Calculated properties

Crystal  Symmetry  Theory  Site moments (Pu) [μB]
Na$_{3}$PuS$_{4}$  P2/c  r2SCAN meta-GGA  3.54